Simulation summary

## ordered Cu₂Ga₀.₅Al₀.₅ (C2/m)
r²SCAN results
EFG V_zz (Ga): 1.49 ×10²¹ V/m²
η_Q(Ga): 0.72
magnitude of C_Q(Ga): 6.16 MHz
highest-frequency Ga NQR line: 3.34 MHz
EFG V_zz (Al): -0.70 ×10²¹ V/m²
η_Q(Al): 0.87

## YPd₂GaSi (P4/nmm)
r²SCAN results
EFG V_zz (Si): -0.71 ×10²¹ V/m²
η_Q(Si): 0.00

## Na₅PaTe₅ (C2/m)
r2SCAN+rVV10 results
EFG V_zz (Pa): 17.8 ×10²¹ V/m²
η_Q(Pa): 0.18

## GdRu₂SiC (Cmcm)
r²SCAN results
EFG V_zz (Gd): -2.85 ×10²¹ V/m²
η_Q(Gd): 0.22
magnitude of C_Q(Gd): 87.4 MHz
highest-frequency Gd NQR line: 44.1 MHz
EFG V_zz (Ru): -8.12 ×10²¹ V/m²
η_Q(Ru): 0.48

## TaPtSi (Pnma)
r²SCAN results
EFG V_zz (Ta): -5.71 ×10²¹ V/m²
η_Q(Ta): 0.92
magnitude of C_Q(Ta): 438 MHz
highest-frequency Ta NQR line: 85.2 MHz
η_Q(Si): 0.23

## SrZrRuO₆ (P3̄1c)
r²SCAN results
EFG V_zz (Sr): -2.74 ×10²¹ V/m²
η_Q(Sr): 0.00
magnitude of C_Q(Sr): 20.2 MHz
highest-frequency Sr NQR line: 3.37 MHz
EFG V_zz (Zr): 4.62 ×10²¹ V/m²
η_Q(Zr): 0.00

## RbH₂SBr (Pmma)
r2SCAN+rVV10 results
EFG V_zz (Rb): 4.15 ×10²¹ V/m²
η_Q(Rb): 0.12
magnitude of C_Q(Rb): 13.4 MHz
highest-frequency Rb NQR line: 6.71 MHz
EFG V_zz (H): 1.87 ×10²¹ V/m²
η_Q(H): 0.15

## CaLaPt₅Ge₂ (P4/mmm)
r²SCAN results
EFG V_zz (Ca): -1.98 ×10²¹ V/m²
η_Q(Ca): 0.00
magnitude of C_Q(Ca): 1.95 MHz
highest-frequency Ca NQR line: 0.418 MHz
EFG V_zz (Ge): 4.22 ×10²¹ V/m²
η_Q(Ge): 0.00

## Sn₃As (Pmm2)
r2SCAN+rVV10 results
EFG V_zz (As): 2.87 ×10²¹ V/m²
η_Q(As): 0.64
magnitude of C_Q(As): 21.6 MHz
highest-frequency As NQR line: 11.5 MHz

## Ba₂SrPuO₆ (P2₁/c)
r2SCAN+U results
EFG V_zz (Ba): -7.99 ×10²¹ V/m²
η_Q(Ba): 0.10
magnitude of C_Q(Ba): 45.6 MHz
highest-frequency Ba NQR line: 22.8 MHz
EFG V_zz (Sr): 1.56 ×10²¹ V/m²
η_Q(Sr): 0.41

## Ba₂ZnSn₂ (C2/m)
r²SCAN results
EFG V_zz (Zn): -1.91 ×10²¹ V/m²
η_Q(Zn): 0.45
magnitude of C_Q(Zn): 5.64 MHz
highest-frequency Zn NQR line: 1.63 MHz

## LaMgInSe₃ (Cmcm)
r2SCAN+rVV10 results
EFG V_zz (La): 8.38 ×10²¹ V/m²
η_Q(La): 0.37
magnitude of C_Q(La): 41.7 MHz
highest-frequency La NQR line: 8.82 MHz
EFG V_zz (Mg): -1.28 ×10²¹ V/m²
η_Q(Mg): 0.27